Calculated properties

When the (100) surface of Sr2FeReO6 in I4/m (11.0 Å film) is calculated with BLYP (remark: doubtful), the work function is 3.35 eV.
We ran r2SCAN meta-GGA on the (100) surface of Zr4Co2In5 in P2/m (ending in half a plane of In over In and Zr) and found that its work function is 4.48 eV.